DFT results

La4O (Pm-3m) | r²SCAN+rVV10 | C_abs/V of a small sphere in water (400–700 nm): 16 μm²/μm³ | C_abs/V of a small sphere in water (700–1350 nm): 3.0 μm²/μm³
SrCa2Ge6 (P6/mmm, hexagonal) | DFT-r2SCAN | C_abs/V of a small sphere in water (400–700 nm): 16 μm²/μm³ | C_abs/V of a small sphere in water (700–1350 nm): 10 μm²/μm³
Au12Ge (Im-3, cubic) | DFT-r2SCAN | C_abs/V of a small sphere in water (400–700 nm): 21 μm²/μm³ | C_abs/V of a small sphere in water (700–1350 nm): 3.3 μm²/μm³
V6NiGe (Pm-3, cubic) | DFT-r2SCAN | C_abs/V of a small sphere in water (400–700 nm): 12 μm²/μm³ | C_abs/V of a small sphere in water (700–1350 nm): 2.6 μm²/μm³
ScMgZnAl (F-43m, cubic) | DFT-r2SCAN | C_abs/V of a small sphere in water (400–700 nm): 12 μm²/μm³ | C_abs/V of a small sphere in water (700–1350 nm): 6.8 μm²/μm³
MgHf2Mo (P4/mmm, tetragonal) | DFT-r2SCAN | C_abs/V of a small sphere in water (400–700 nm): 13 μm²/μm³ | C_abs/V of a small sphere in water (700–1350 nm): 5.2 μm²/μm³
Pd3Au4Bi (I4/mmm, tetragonal) | DFT-r2SCAN | C_abs/V of a small sphere in water (400–700 nm): 17 μm²/μm³ | C_abs/V of a small sphere in water (700–1350 nm): 3.8 μm²/μm³
YHf2P3 (Immm, orthorhombic) | DFT-r2SCAN | C_abs/V of a small sphere in water (400–700 nm): 16 μm²/μm³ | C_abs/V of a small sphere in water (700–1350 nm): 13 μm²/μm³
Pt3Se2 (R32, rhombohedral) | DFT-r2SCAN | C_abs/V of a small sphere in water (400–700 nm): 18 μm²/μm³ | C_abs/V of a small sphere in water (700–1350 nm): 4.0 μm²/μm³
CaMn6P4 (P-6m2, hexagonal) | DFT-r2SCAN | C_abs/V of a small sphere in water (400–700 nm): 15 μm²/μm³ | C_abs/V of a small sphere in water (700–1350 nm): 5.6 μm²/μm³
Ca3CuAl3Sn2 (P-62m, hexagonal) | DFT-r2SCAN | C_abs/V of a small sphere in water (400–700 nm): 16 μm²/μm³ | C_abs/V of a small sphere in water (700–1350 nm): 4.3 μm²/μm³
YZrZn4 (Pmmm, orthorhombic) | DFT-r2SCAN | C_abs/V of a small sphere in water (400–700 nm): 21 μm²/μm³ | C_abs/V of a small sphere in water (700–1350 nm): 6.6 μm²/μm³
Zr2Ti5NbCo2 (P4/mbm, tetragonal) | DFT-r2SCAN | C_abs/V of a small sphere in water (400–700 nm): 12 μm²/μm³ | C_abs/V of a small sphere in water (700–1350 nm): 3.9 μm²/μm³
LaAgIn6 (P4/mmm) | DFT-r2SCAN | C_abs/V of a small sphere in water (400–700 nm): 10 μm²/μm³ | C_abs/V of a small sphere in water (700–1350 nm): 4.1 μm²/μm³
Zr6MoIn5 (P2/m, monoclinic) | DFT-r2SCAN | C_abs/V of a small sphere in water (400–700 nm): 13 μm²/μm³ | C_abs/V of a small sphere in water (700–1350 nm): 4.9 μm²/μm³
LaSc3Co (Pm-3m, cubic) | DFT-r2SCAN | C_abs/V of a small sphere in water (400–700 nm): 14 μm²/μm³ | C_abs/V of a small sphere in water (700–1350 nm): 7.3 μm²/μm³